Computed values

Zn3Rh4Sb in I4/mmm, (100) face, 8.6 Å film by HSE06 → WF 4.59 eV
LaNiPt4 in P6/mmm by r2SCAN → stiffness coefficient c11 287 GPa, stiffness coefficient c12 141 GPa, stiffness coefficient c13 124 GPa, stiffness coefficient c33 308 GPa, stiffness coefficient c44 73.4 GPa
Ga3O3N in R-3m by r²SCAN+rVV10 → theoretical Kane energy at the minimum direct band gap 0.00 eV
V2ZnS4 in Ima2 by r2SCAN → zinc 3d occupation number per atom 10, DOS-weighted average of E − E_VBM over occupied Zn 3d states -7.08 eV, vanadium 3d occupation number per atom 3.6, DOS-weighted average of E − E_VBM over occupied V 3d states -1.92 eV, sulfur 3p occupation number per atom 4.8, DOS-weighted average of E − E_VBM over occupied S 3p states -3.39 eV
Ni2Ti in Fd-3m, +1.6% uniaxial strain along [001] by PBEsol (remark: without LO-TO splitting) → highest optical phonon frequency at Γ 416 cm^-1
Hf0.51La0.29Sc0.2O0.7N0.7 glass by r²SCAN+rVV10 (remark: a learned potential made the glass; this method failed its lab check; its conductivities tend to be low) → thermal conductivity (Allen-Feldman, 300 K) 0.741 W m⁻¹ K⁻¹, α(300 K) 0.329 mm²/s
Ni7FeB4 in Cmm2, +1.5% shear strain between [001] and [010] by AM05 → density of states within about 0.4 eV of the Fermi energy 0.707 states/eV per atom, spin polarisation near the Fermi level -11.00 %, largest single-site spin moment (m_max) 1.615 μB
Sn3NiSr in I4mm by r2SCAN → heat of formation -0.44 eV per atom